Na<sub>2</sub>AsH (I4mm) | r2SCAN shifted to the HSE06 gap | long-wavelength limit of the optical refractive index n<sub>∞</sub>: 2.16 | ε<sub>inf</sub>: 4.68 | n(589 nm): 2.42 | long-wavelength birefringence: 0.224 | double refraction for 589 nm light: 0.423 | absorption threshold for vertical transitions at α = 1 μm⁻¹: 1.74 eV
Zn3Si4O10(OH)2 (P-1) | r2SCAN+rVV10 shifted to the HSE06 gap | long-wavelength limit of the optical refractive index n<sub>∞</sub>: 1.63 | ε<sub>inf</sub>: 2.66 | n(589 nm): 1.64 | long-wavelength birefringence: 0.009 | double refraction for 589 nm light: 0.010 | ν<sub>d</sub>: 76
Li<sub>6</sub>ZnI<sub>8</sub> (Fm-3m) | r2SCAN+rVV10 shifted to the HSE06 gap | long-wavelength limit of the optical refractive index n<sub>∞</sub>: 2.06 | ε<sub>inf</sub>: 4.25 | n(589 nm): 2.13 | ν<sub>d</sub>: 21 | absorption threshold for vertical transitions at α = 1 μm⁻¹: 3.20 eV | calculated onset–gap separation (E<sub>onset</sub> − E<sub>gap</sub>): 0.11 eV
InGa<sub>2</sub>Br<sub>8</sub> (C2/m) | r2SCAN+rVV10 shifted to the HSE06 gap | long-wavelength limit of the optical refractive index n<sub>∞</sub>: 2.22 | ε<sub>inf</sub>: 4.91 | n(589 nm): 2.02 | long-wavelength birefringence: 0.389 | double refraction for 589 nm light: 0.197 | absorption threshold for vertical transitions at α = 1 μm⁻¹: 0.97 eV
Cs<sub>2</sub>ZnMnF<sub>6</sub> (Fm-3m) | r2SCAN+U shifted to the HSE06 gap | long-wavelength limit of the optical refractive index n<sub>∞</sub>: 1.59 | ε<sub>inf</sub>: 2.53 | n(589 nm): 1.60 | ν<sub>d</sub>: 75 | absorption threshold for vertical transitions at α = 1 μm⁻¹: 6.47 eV | calculated onset–gap separation (E<sub>onset</sub> − E<sub>gap</sub>): 1.21 eV
C<sub>12</sub>H<sub>22</sub>BN (P2<sub>1</sub>) | r2SCAN+rVV10 shifted to the HSE06 gap | long-wavelength limit of the optical refractive index n<sub>∞</sub>: 1.64 | ε<sub>inf</sub>: 2.69 | n(589 nm): 1.66 | long-wavelength birefringence: 0.016 | double refraction for 589 nm light: 0.017 | ν<sub>d</sub>: 68
C<sub>16</sub>H<sub>13</sub>FN<sub>2</sub>O<sub>6</sub> (P2<sub>1</sub>) | r2SCAN+rVV10 shifted to the HSE06 gap | long-wavelength limit of the optical refractive index n<sub>∞</sub>: 1.72 | ε<sub>inf</sub>: 2.97 | n(589 nm): 1.76 | long-wavelength birefringence: 0.194 | double refraction for 589 nm light: 0.220 | ν<sub>d</sub>: 25
TlCuF<sub>3</sub> (I4/mcm) | r2SCAN shifted to the HSE06 gap | long-wavelength limit of the optical refractive index n<sub>∞</sub>: 1.87 | ε<sub>inf</sub>: 3.50 | n(589 nm): 1.94 | long-wavelength birefringence: 0.062 | double refraction for 589 nm light: 0.066 | ν<sub>d</sub>: 16
TlBaSCl (R3m) | r2SCAN+rVV10 shifted to the HSE06 gap | long-wavelength limit of the optical refractive index n<sub>∞</sub>: 2.13 | ε<sub>inf</sub>: 4.55 | n(589 nm): 2.24 | long-wavelength birefringence: 0.032 | double refraction for 589 nm light: 0.041 | ν<sub>d</sub>: 14
Ra<sub>2</sub>YUO<sub>6</sub> (I4/m) | r2SCAN+U shifted to the HSE06 gap | long-wavelength limit of the optical refractive index n<sub>∞</sub>: 1.99 | ε<sub>inf</sub>: 3.96 | n(589 nm): 2.03 | long-wavelength birefringence: 0.007 | double refraction for 589 nm light: 0.007 | ν<sub>d</sub>: 40
Li2AgBiF6 (R3) | r2SCAN shifted to the HSE06 gap | long-wavelength limit of the optical refractive index n<sub>∞</sub>: 1.68 | ε<sub>inf</sub>: 2.82 | n(589 nm): 1.70 | long-wavelength birefringence: 0.019 | double refraction for 589 nm light: 0.021 | ν<sub>d</sub>: 47
Sr<sub>3</sub>AlAs<sub>3</sub> (Cmce) | r2SCAN+rVV10 shifted to the HSE06 gap | long-wavelength limit of the optical refractive index n<sub>∞</sub>: 2.80 | ε<sub>inf</sub>: 7.84 | n(589 nm): 3.35 | long-wavelength birefringence: 0.086 | double refraction for 589 nm light: 0.316 | absorption threshold for vertical transitions at α = 1 μm⁻¹: 1.89 eV
Rb<sub>3</sub>LiMn<sub>2</sub>Br<sub>8</sub> (P-3m1) | r2SCAN+U+rVV10 shifted to the HSE06 gap | long-wavelength limit of the optical refractive index n<sub>∞</sub>: 1.72 | ε<sub>inf</sub>: 2.96 | n(589 nm): 1.75 | long-wavelength birefringence: 0.029 | double refraction for 589 nm light: 0.031 | ν<sub>d</sub>: 32
MgP2O6 (C2/c) | r2SCAN shifted to the HSE06 gap | long-wavelength limit of the optical refractive index n<sub>∞</sub>: 1.57 | ε<sub>inf</sub>: 2.48 | n(589 nm): 1.58 | long-wavelength birefringence: 0.020 | double refraction for 589 nm light: 0.020 | ν<sub>d</sub>: 89 [lab value: MgP2O6 (amorphous): refractive index = 1.4974 (at 546.06 nm, melt-quenched glass)]
ZrBr<sub>4</sub> (P2/c) | r2SCAN+rVV10 shifted to the HSE06 gap | long-wavelength limit of the optical refractive index n<sub>∞</sub>: 2.07 | ε<sub>inf</sub>: 4.27 | n(589 nm): 2.16 | long-wavelength birefringence: 0.098 | double refraction for 589 nm light: 0.122 | ν<sub>d</sub>: 15
NaHfVSe<sub>4</sub> (Cm) | r2SCAN+rVV10 shifted to the HSE06 gap | long-wavelength limit of the optical refractive index n<sub>∞</sub>: 3.00 | ε<sub>inf</sub>: 9.02 | n(589 nm): 2.92 | long-wavelength birefringence: 0.827 | double refraction for 589 nm light: 0.568 | absorption threshold for vertical transitions at α = 1 μm⁻¹: 1.04 eV
RbPb3Cl7 (C2/m) | r2SCAN+rVV10 shifted to the HSE06 gap | long-wavelength limit of the optical refractive index n<sub>∞</sub>: 2.02 | ε<sub>inf</sub>: 4.08 | n(589 nm): 2.09 | long-wavelength birefringence: 0.085 | double refraction for 589 nm light: 0.102 | ν<sub>d</sub>: 20
C<sub>19</sub>H<sub>12</sub>N<sub>2</sub>O<sub>2</sub> (C222<sub>1</sub>) | r2SCAN+rVV10 shifted to the HSE06 gap | long-wavelength limit of the optical refractive index n<sub>∞</sub>: 1.87 | ε<sub>inf</sub>: 3.50 | n(589 nm): 1.94 | long-wavelength birefringence: 0.390 | double refraction for 589 nm light: 0.454 | ν<sub>d</sub>: 16
Na2Li2MoO4 (P-1) | r2SCAN+U shifted to the HSE06 gap | long-wavelength limit of the optical refractive index n<sub>∞</sub>: 1.90 | ε<sub>inf</sub>: 3.62 | n(589 nm): 1.97 | long-wavelength birefringence: 0.203 | double refraction for 589 nm light: 0.250 | absorption threshold for vertical transitions at α = 1 μm⁻¹: 2.92 eV
Pb<sub>3</sub>GeBr<sub>6</sub>Cl<sub>2</sub> (C2/m) | r2SCAN shifted to the HSE06 gap with spin–orbit coupling | long-wavelength limit of the optical refractive index n<sub>∞</sub>: 2.28 | ε<sub>inf</sub>: 5.21 | n(589 nm): 2.47 | long-wavelength birefringence: 0.097 | double refraction for 589 nm light: 0.138 | absorption threshold for vertical transitions at α = 1 μm⁻¹: 2.57 eV
C<sub>12</sub>H<sub>7</sub>Cl<sub>3</sub> (P-1) | r2SCAN+rVV10 shifted to the HSE06 gap | long-wavelength limit of the optical refractive index n<sub>∞</sub>: 1.87 | ε<sub>inf</sub>: 3.51 | n(589 nm): 1.94 | long-wavelength birefringence: 0.444 | double refraction for 589 nm light: 0.517 | ν<sub>d</sub>: 18
In<sub>7</sub>GaO<sub>12</sub> (C2/c) | r2SCAN shifted to the HSE06 gap | long-wavelength limit of the optical refractive index n<sub>∞</sub>: 1.99 | ε<sub>inf</sub>: 3.94 | n(589 nm): 2.04 | long-wavelength birefringence: 0.001 | double refraction for 589 nm light: 0.002 | absorption threshold for vertical transitions at α = 1 μm⁻¹: 3.41 eV
BaCO<sub>3</sub> (C2/c) | r2SCAN shifted to the HSE06 gap | long-wavelength limit of the optical refractive index n<sub>∞</sub>: 1.63 | ε<sub>inf</sub>: 2.66 | n(589 nm): 1.64 | long-wavelength birefringence: 0.144 | double refraction for 589 nm light: 0.151 | ν<sub>d</sub>: 62 [lab value: BaCO3 (Pnma): refractive index = 1.6 (pigment); BaCO3 (witherite, Pnma): size of the birefringence = 0.148 (at 589 nm, gamma minus alpha)]
Tl<sub>3</sub>NdSb<sub>2</sub>Se<sub>6</sub> (C2/m) | r2SCAN+rVV10 shifted to the HSE06 gap | long-wavelength limit of the optical refractive index n<sub>∞</sub>: 3.73 | ε<sub>inf</sub>: 13.9 | n(589 nm): 5.07 | long-wavelength birefringence: 0.060 | double refraction for 589 nm light: 0.243 | absorption threshold for vertical transitions at α = 1 μm⁻¹: 1.52 eV